Simulation summary

Mg₂Rh₂Ge (magnesium rhodium germanide) (No. 71) was studied in DFT (r2SCAN), where its shear modulus equals 43.1 GPa, its Young's modulus equals 114 GPa, its Poisson ratio equals 0.32, its density equals 6.46 g/cm³, its hydrostatic bulk modulus equals 97.8 GPa and its universal anisotropy index equals 1.2. Within DFT (r2SCAN), Mg₂NiRuSb₂ (magnesium nickel ruthenium antimonide) (No. 72) is found to have a shear modulus of 41.1 GPa, a Young's modulus of 107 GPa, a Poisson ratio of 0.30, a density of 6.62 g/cm³, a hydrostatic bulk modulus of 89.7 GPa and a universal anisotropy index of 0.74. Within DFT (r2SCAN), δ-TiU₂ is found to have a shear modulus of 138 GPa and a Young's modulus of 311 GPa. Within r2SCAN+U, Zn₂CoO₄ (zinc cobalt oxide) (No. 91) is found to have a shear modulus of 69.2 GPa, a Young's modulus of 185 GPa, a Poisson ratio of 0.33, a density of 5.97 g/cm³, a hydrostatic bulk modulus of 185 GPa and a universal anisotropy index of 0.38. BaCaVO₉P₂ (No. 14) was studied in r2SCAN+U, where its shear modulus equals 40 GPa and its Young's modulus equals 103 GPa. Within r2SCAN+U, CaMnF₆ (calcium manganese fluoride) (No. 225) is found to have a shear modulus of 25.7 GPa, a Young's modulus of 68.1 GPa, a Poisson ratio of 0.32, a density of 2.62 g/cm³, a hydrostatic bulk modulus of 64.5 GPa and a universal anisotropy index of 7.3. Measurements on CaMnF6 (LiSbF6 type, R-3) find a density of 3.07 g/cm³ (powder, X-ray density). the Y-Fe compound YFe (No. 194) was studied in r2SCAN+rVV10, where its shear modulus equals 24.7 GPa, its Young's modulus equals 65.2 GPa, its Poisson ratio equals 0.32, its density equals 5.24 g/cm³, its hydrostatic bulk modulus equals 58.3 GPa and its universal anisotropy index equals 0.95. Within r2SCAN+U, SrMnO₄B (No. 62) is found to have a shear modulus of 51.6 GPa, a Young's modulus of 134 GPa, a Poisson ratio of 0.30, a density of 4.36 g/cm³, a hydrostatic bulk modulus of 112 GPa and a universal anisotropy index of 1.4. Within DFT (r2SCAN), MnV₃S₈ (manganese vanadium sulfide) (No. 186) is found to have a shear modulus of 37.4 GPa, a Young's modulus of 92.4 GPa, a Poisson ratio of 0.24, a density of 3.53 g/cm³, a hydrostatic bulk modulus of 58.1 GPa and a universal anisotropy index of 0.05. Within DFT (r2SCAN), ScHf₂N₃ (scandium hafnium nitride) (No. 164) is found to have a shear modulus of 183 GPa, a Young's modulus of 444 GPa, a Poisson ratio of 0.21, a density of 10.7 g/cm³, a hydrostatic bulk modulus of 256 GPa and a universal anisotropy index of 0.08. the Pd-Ga compound Pd₅Ga₂ (No. 62) was studied in DFT (r2SCAN), where its shear modulus equals 57.7 GPa, its Young's modulus equals 155 GPa, its Poisson ratio equals 0.35, its density equals 10.9 g/cm³, its hydrostatic bulk modulus equals 169 GPa and its universal anisotropy index equals 0.15. Ba₃Fe₂O₇ (barium iron oxide) (No. 139) was studied in r2SCAN+U, where its shear modulus equals 57.9 GPa, its Young's modulus equals 149 GPa, its Poisson ratio equals 0.28, its density equals 6.31 g/cm³, its hydrostatic bulk modulus equals 115 GPa and its universal anisotropy index equals 0.33. Within DFT (r2SCAN), the Ta-Pd compound TaPd₅ (No. 12) is found to have a shear modulus of 69.8 GPa, a Young's modulus of 189 GPa, a Poisson ratio of 0.35, a density of 13.1 g/cm³, a hydrostatic bulk modulus of 212 GPa and a universal anisotropy index of 1.5. Lu₄Na₂Si₇CP₂N₁₆ (No. 8) was studied in DFT (r2SCAN), where its shear modulus equals 104 GPa and its Young's modulus equals 262 GPa. Within DFT (r2SCAN), the Pd-Al-Sn compound Pd₁₄AlSn (No. 123) is found to have a shear modulus of 45.4 GPa, a Young's modulus of 126 GPa, a Poisson ratio of 0.38, a density of 11.3 g/cm³, a hydrostatic bulk modulus of 179 GPa and a universal anisotropy index of 2.7. Within DFT (r2SCAN), Ni₆AlSi (nickel aluminum silicide) (No. 225) is found to have a shear modulus of 108 GPa and a Young's modulus of 279 GPa. Within DFT (r2SCAN), Zn₂NH₂F₃ (No. 31) is found to have a shear modulus of 16 GPa and a Young's modulus of 44 GPa. NaLa6OsI12 (R-3) was studied in r2SCAN+rVV10, where its shear modulus equals 10.1 GPa, its Young's modulus equals 25.4 GPa, its Poisson ratio equals 0.26, its density equals 5.16 g/cm³, its hydrostatic bulk modulus equals 17.2 GPa and its universal anisotropy index equals 0.94. TaHf₅Ba₆O₁₇N (No. 47) was studied in DFT (r2SCAN), where its shear modulus equals 113 GPa and its Young's modulus equals 280 GPa. the La-Hf-Pd compound LaHfPd₆ (No. 123) was studied in DFT (r2SCAN), where its shear modulus equals 64 GPa and its Young's modulus equals 167 GPa. Within DFT (r2SCAN), Nb2MoFe (P4/mmm) is found to have a shear modulus of 63.3 GPa, a Young's modulus of 171 GPa, a Poisson ratio of 0.35, a density of 8.87 g/cm³, a hydrostatic bulk modulus of 189 GPa and a universal anisotropy index of 0.79. Within DFT (r2SCAN), the Y-Ni-Ga compound Y₃Ni₄Ga₂ (No. 12) is found to have a shear modulus of 36.0 GPa, a Young's modulus of 96.9 GPa, a Poisson ratio of 0.34, a density of 6.70 g/cm³, a hydrostatic bulk modulus of 103 GPa and a universal anisotropy index of 0.91. the Ni-Ga compound NiGa₅ (No. 140) was studied in DFT (r2SCAN), where its shear modulus equals 52.6 GPa, its Young's modulus equals 132 GPa, its Poisson ratio equals 0.26, its density equals 7.15 g/cm³, its hydrostatic bulk modulus equals 89.4 GPa and its universal anisotropy index equals 0.18. Within DFT (r2SCAN), the Ni-Pt compound NiPt₃ (No. 187) is found to have a shear modulus of 53.8 GPa, a Young's modulus of 150 GPa, a Poisson ratio of 0.40, a density of 18.5 g/cm³, a hydrostatic bulk modulus of 240 GPa and a universal anisotropy index of 2.4.